At the WC level, Au<sub>4</sub>InTlK<sub>2</sub>I<sub>8</sub> in P222, no. 16 (remark: doubtful: the cell and its end members may not have kept one structure) shows an enthalpy of mixing ΔH<sub>mix</sub> from the I222 end members KTlAu<sub>2</sub>I<sub>4</sub> and KInAu<sub>2</sub>I<sub>4</sub> of 0.107 meV per atom.